- TaBiBa2O6 in P21/c: MACE-MPA-0 (machine-learned potential) cell volume V 324.5 Å³, number of atoms in the cell 20